Calculated properties

With r2SCAN+rVV10, we obtain for In$_2$Ge$_3$Bi$_2$ (No. 58) a volume of the unit cell (Z = 2) of 377.0 Å³. With PET-OMAD-S (machine-learned potential), we obtain for ZnIr$_3$Ru$_2$ (No. 123) a volume of the unit cell (6 atoms) of 82.26 Å³ and a volume per atom of 13.71 Å³. Calculations on Al$_5$PAs$_4$ (No. 160) with GFN1-xTB (tight binding) yield a volume of the unit cell (hexagonal axes, 30 atoms) of 647.6 Å³. With r2SCAN+U, we obtain for KNiO2 (I-42d) a volume of the unit cell (16 atoms) of 237.3 Å³.